DFT results

At the r2SCAN level, Sr₂NiPt₃Al₄ [P4̄m2, No. 115] shows an interband ε2 (3 eV) of 5.6 and an interband ε2 (5 eV) of 4.6.
According to r2SCAN+rVV10, Tl2MgBr8 [C2/c] has an energy above hull of 43 meV/atom, a cohesive energy of 2.51 eV/atom, a density of 4.99 g/cm³ and a formation energy with spin-orbit coupling of -0.835 eV/atom.
According to r2SCAN, CaLaIn₂ [P4/mmm, No. 123] has a colour CIELAB (L*) of 84, a colour CIELAB (a*) of -3, a colour CIELAB (b*) of 3 and a colour CIELAB (C*) of 4.
According to r2SCAN+rVV10, BaCoGe [Cmme] has a resistivity times mean free path along worst axis of 88.6 ×10⁻¹⁶ Ω m².
According to r2SCAN, SrAg₄Si₂ [Cmmm, No. 65] has an interband ε2 (3 eV) of 7.3 and an interband ε2 (5 eV) of 6.1.
According to r2SCAN, Ni₆Co₃S₈ [Imm2, No. 44] has an elastic constant (C44) of 54.2 GPa, an elastic constant (C55) of 49.7 GPa and an elastic constant (C66) of 31.9 GPa.
At the r2SCAN level, LaY [Pmmn] shows a mean Bader basin volume (La) of 37.5 Å³ and a mean Bader basin volume (Y) of 34.0 Å³.
At the SevenNet-0 (machine-learned potential) level, EuLi₄P₃ [P4/mmm, No. 123] shows a lowest optical phonon at the zone centre (negative if imaginary) of 102.4 cm⁻¹.
According to r2SCAN+rVV10, Ag₂Te₃Se₄ [C2/c, No. 15] has a plasma frequency of 1.77 eV, a rms Fermi velocity of 3.06 ×10⁵ m/s, a resistivity times mean free path of 52.1 ×10⁻¹⁶ Ω m², a lowest plasma frequency of 1.33 eV, a highest plasma frequency of 2.40 eV and a resistivity times mean free path along best axis of 31.2 ×10⁻¹⁶ Ω m².
At the WC level, Na₂Cd₂F₄BrCl [I4mm, No. 107] shows a formation energy of -2.12 eV per atom.
According to r2SCAN+U, Ag₃Ni₃TeO₈ [C2/m, No. 12] has a volume of 13.0 Å³ per atom.
At the r2SCAN+rVV10 level, C₅H₅F₃N₂O₃ [P2₁/c, No. 14] shows an electron density of states mass of 6.0 m_e, an effective density of conduction states at 300 K of 3.7e+20 per cm³, a distance to the next conduction band of 0.00 eV, a hole mass of 7.2 m_e, a hole density of states mass of 6.9 m_e and an effective density of valence states at 300 K of 4.5e+20 per cm³.
According to r2SCAN, Sr₂Ag₂AsPO₈ [Amm2, No. 38] (+2% [010] uniaxial strain, lateral dimensions fixed) has a lowest optical phonon at the zone centre (negative if imaginary) of 35.39 cm⁻¹, a mean electronic relative permittivity of 3.269 and a long-wavelength refractive index (mean over directions) of 1.808.
According to SevenNet-0 (machine-learned potential), Ag₂FeSnS₄ [Fmm2, No. 42] ((001)-plane biaxial strain: -2%) has an energy relative to the unstrained cell of 2.435 meV/atom and a mean in-plane stress, positive in tension of -0.829 GPa.
At the HSE06 with spin–orbit coupling level, electrons in TiSiO4 [F-43m] shows a highest power factor over relaxation time (300 K) of 18 ×10¹⁰ W/(m K² s), a highest power factor over relaxation time (600 K) of 29 ×10¹⁰ W/(m K² s) and a highest power factor over relaxation time (900 K) of 31 ×10¹⁰ W/(m K² s).
At the HSE06 level, Th(AsO₄)F [C2/m, No. 12] shows a computed least direct gap of 6.50 eV, a computed band gap with spin-orbit coupling of 6.50 eV and a computed least direct gap with spin-orbit coupling of 6.50 eV.
At the r2SCAN level, La₃Sb₅O₁₂ [I4̄3m, No. 217] shows a strongest Raman line of 160 cm-1, a strongest Raman line percent of area of 18, a strongest Raman line efficiency of 260 ×10⁻⁹ per cm per sr, a total Raman efficiency of 1400 ×10⁻⁹ per cm per sr and a mean electronic permittivity of 4.46.
At the r2SCAN+rVV10 level, P63/mmc YCuO2(10-10) on P63mc InN(10-10) shows a work of separation of 1.33 J/m², a shortest distance across of 2.40 Å and an interface dipole of 0.13 eV.
According to PBE0, Mg on Al's site next to N on O's site in alpha-Al2O3 [R-3c] (remark: Mg_Al–N_O(-2) is lower with its parts further apart) has a binding energy (positive if they attract) (Mg_Al(-1) + N_O(-1) → Mg_Al–N_O(-2)) of -1.01 eV.
According to r2SCAN, Hf3TiRu4 [Pmmm] has an interband ε2 (3 eV) of 20 and an interband ε2 (5 eV) of 16.
According to r2SCAN+rVV10 with HSE06 band edges, PtTeS on HfSSe (remark: this method failed a lab check: barrier for holes) has a hole barrier from the lower sheet into the upper of 0.245 eV.
At the r2SCAN level, Pb₃(AsO₄)₂ (lead(II) arsenate) [P2₁/c, No. 14] shows a hole Frohlich coupling of 6.36 and a mean longitudinal polar phonon of 37 meV.
At the r2SCAN level, Ti₆CuGa [P6̄m2, No. 187] shows a largest atomic moment of 0.72 μB, a magnetisation of 0.00 T, a size of the spin polarisation at Fermi level of 0.00 % and a lead of parallel spins over the best other order of -8 meV per magnetic atom.
At the BEEF-vdW level, HfZrSnSe6 [R3] shows a volume of 28.8 Å³ per atom.